- Ca6Se5 (C2/m): hybrid DFT (HSE06) calculated band gap 0.93 eV
- amorphous Al54Hf26Si12Y8 oxide: r2SCAN+rVV10 (remark: a learned potential made the glass; this method failed its lab check; its conductivities tend to be low) Allen-Feldman thermal conductivity at 300 K 0.944 W/(m K), thermal diffusivity at 300 K 0.388 mm²/s
- Sc6WTe2 (P-62m): DFT (r2SCAN) (remark: metallic, and in good metals electrons carry most of the heat) bulk over shear modulus 1.72, longitudinal sound speed 4.59 km/s, transverse sound speed 2.63 km/s, mean sound speed 2.92 km/s, Debye temperature 306 K, minimum lattice thermal conductivity 0.68 W/(m K)
- RbCaPuBr6 (P-31c): r2SCAN+rVV10 shifted to the HSE06 gap refractive index at long wavelengths 1.66, electronic permittivity 2.75, refractive index at 589 nm 1.68, birefringence at long wavelengths 0.017, birefringence at 589 nm 0.019, Abbe number 44